Calculated properties

r2SCAN+rVV10 run on Al2AmBr8 (P2/c) finished: basal spacing of the crystal = 7.12 Å, nearest atom-pair distance across the interlayer gap = 3.87 Å